Calculated properties

At the PBEsol+SOC level, tetragonal Ta2Co3NiSi4 (P-4m2, no. 115) shows a total magnetic moment per atom of 0.06 μ_B/atom.
According to r2SCAN+rVV10 shifted to the HSE06 gap, triclinic C12H19NOZn (P-1, no. 2) has a static refractive index n(0) of 1.68, an ε∞ of 2.84, a refractive index at 589 nm of 1.72, a long-wavelength birefringence of 0.173, a 589 nm birefringence of 0.195 and an Abbe number Vd of 30.
At the DFT (r2SCAN) level, tetragonal BaSrCa2Pd (P4/mmm, no. 123) shows a per-atom electron population of the occupied Ba(5p) states of 6.0, an occupied Ba 5p band centre relative to EF of -14.05 eV, a per-atom electron population of the occupied Pd(4d) states of 9.7 and an occupied Pd 4d band centre relative to EF of -3.01 eV.
At the DFT (r2SCAN) level, Cr2Al (I4/mmm) (at 300 K) shows a third-order anharmonic force in classically sampled thermal configurations as a percent of the harmonic force of 11, a 100 × τ_4ph⁻¹/τ_total⁻¹ for heat-carrying modes of 7 and a wave-like tunneling share of κL in percent of 0.00.